DFT results

We ran PBE+D3(BJ) on In2TeSe [No. 160] and found that its volume of the unit cell (hexagonal axes) is 382.7 Å³, its number of formula units Z is 3 and its volume per atom is 31.89 Å³.
When NiAgAl4 [No. 156] is calculated with PBEsol, the unit cell volume (Z = 1) is 89.08 Å³.
We ran r²SCAN on YAg2Si2 [No. 139] and found that its unit cell volume (10 atoms) is 183.7 Å³.
We ran r2SCAN+U on NaCo2F6 [No. 5] and found that its unit-cell volume is 665.8 Å³ and its number of formula units Z is 6.
We ran r2SCAN+rVV10 on ScInOBr2 [No. 63] and found that its unit cell volume (20 atoms) is 504.2 Å³.
When Co4PtFe [No. 25] is calculated with EAM (force field), the unit-cell volume is 70.04 Å³, the number of atoms in the cell is 6 and the volume per atom is 11.67 Å³.
We ran PET-OMat-S (machine-learned potential) on ordered In0.5Sc0.5N [No. 156] and found that its cell volume (4 atoms) is 61.14 Å³ and its volume per atom is 15.29 Å³.
We ran rigid-ion Morse (force field) on SnO2 [P6222] and found that its unit cell volume is 216.3 Å³ and its number of formula units Z is 3.
We ran r2SCAN+rVV10 on Cs2MgI2Br2 [No. 62] and found that its unit cell volume (Z = 4) is 1184 Å³.
We ran r²SCAN on Ga2GeO5 [No. 12] and found that its unit cell volume is 370.6 Å³ and its number of atoms in the cell is 32.
We ran rev-vdW-DF2 on KLiBaH4 [No. 107] and found that its unit cell volume is 218.7 Å³, its number of formula units Z is 2 and its volume per atom is 15.62 Å³.
When V5Co2B12 [Immm] is calculated with PBE, the conventional cell volume (38 atoms) is 297.5 Å³.
We ran r2SCAN+rVV10 on Bi2SnTe4 [No. 166] and found that its unit-cell volume (hexagonal axes) is 715.9 Å³ and its number of atoms in the cell is 21.
When Nb3Si [No. 82] is calculated with r²SCAN, the volume of the conventional unit cell (32 atoms) is 545.3 Å³ and the volume per atom is 17.04 Å³.
We ran r²SCAN on Cr2SeS2 [No. 1] and found that its unit cell volume (Z = 2) is 182.1 Å³.
When Pb3SeTe2 [No. 164] is calculated with PET-OMat-S (machine-learned potential), the volume of the conventional unit cell (Z = 1) is 201.3 Å³ and the volume per atom is 33.55 Å³.